Task: estimate the DFT-HSE06 result for Pb<sub>6</sub>Se<sub>5</sub>Te(10-10) surface (P-3m1) (7.5 Å thick film).
Answer: E<sub>vac</sub> − E<sub>CBM</sub> 3.98 eV

Task: estimate the DFT-r2SCAN result for SnGeO<sub>4</sub>(110) surface (Cmmm) (top layer O, then Sn, from the bulk band edges).
Answer: E<sub>vac</sub> − E<sub>CBM</sub> 6.65 eV

Task: estimate the DFT-r2SCAN result for AgBSe<sub>2</sub>(101) surface (I-42d) (top layer Ag, then Se, from the bulk band edges).
Answer: E<sub>vac</sub> − E<sub>CBM</sub> 2.82 eV

Task: estimate the r²SCAN+rVV10 result for the (111) surface of rock-salt PbSe (Fm-3m) (ending in half a plane of Pb over Se, from the bulk band edges).
Answer: E<sub>vac</sub> − E<sub>CBM</sub> 3.43 eV
When PbSe (Fm-3m) is measured, the surface electron affinity is 4.2 eV.

Task: estimate the DFT-HSE06 result for the (100) surface of Pb4CdTe5 (C2/m) (3.9 Å film).
Answer: E<sub>vac</sub> − E<sub>CBM</sub> 4.26 eV

Q: What does DFT-HSE06 give for Ba<sub>3</sub>Al<sub>2</sub>P<sub>4</sub>(001) surface (Pnma) (top layer Ba, then P, from the bulk band edges)?
A: The E<sub>vac</sub> − E<sub>CBM</sub> is 1.23 eV.

Q: What does DFT-r2SCAN give for the (001) surface of BaAgF5 (P-1) (7.6 Å film)?
A: The E<sub>vac</sub> − E<sub>CBM</sub> is 6.80 eV.

Q: What does DFT-r2SCAN give for the (110) surface of Al2GeTe (I-42d) (6.3 Å film)?
A: The E<sub>vac</sub> − E<sub>CBM</sub> is 4.90 eV.

Task: estimate the DFT-HSE06 result for Nb<sub>2</sub>RuPtSn<sub>2</sub>(001) surface (I-42d) (top layer half a layer of RuPt, then Nb<sub>2</sub>Sn<sub>2</sub>, from the bulk band edges).
Answer: E<sub>vac</sub> − E<sub>CBM</sub> 3.69 eV

Task: estimate the AM05 result for Mg<sub>2</sub>Cd<sub>3</sub>S<sub>3</sub>Se<sub>2</sub>(100) surface (Imm2) (4.2 Å thick film).
Answer: E<sub>vac</sub> − E<sub>CBM</sub> 3.30 eV

Task: estimate the DFT-HSE06 result for layered perovskite NaLaTiO<sub>4</sub>(001) surface (top layer Na, then O, from the bulk band edges).
Answer: E<sub>vac</sub> − E<sub>CBM</sub> 1.65 eV

Q: What does r²SCAN+rVV10 give for the (001) surface of CdSnAsP (I212121) (ending in half a plane of As over Sn, from the bulk band edges)?
A: The E<sub>vac</sub> − E<sub>CBM</sub> is 4.77 eV.

Q: What does DFT-HSE06 give for an ultrathin sheet of InGaSSe (remark: doubtful)?
A: The E<sub>vac</sub> − E<sub>CBM</sub> is 4.25 eV.

Task: estimate the DFT-HSE06 result for an ultrathin sheet of ZrTi<sub>3</sub>Te<sub>8</sub>.
Answer: E<sub>vac</sub> − E<sub>CBM</sub> 4.81 eV

Q: What does DFT-r2SCAN give for CuAlTeO<sub>6</sub>(100) surface (P4<sub>2</sub>nm) (top layer 3 O, then CuAlTe, pattern: 2 of 2 that end so, from the bulk band edges)?
A: The E<sub>vac</sub> − E<sub>CBM</sub> is 7.22 eV.

Task: estimate the DFT-r2SCAN result for RbF·H<sub>2</sub>O(101) surface (Pnma) (top layer RbO<sub>2</sub>, then 2 H, from the bulk band edges).
Answer: E<sub>vac</sub> − E<sub>CBM</sub> 0.61 eV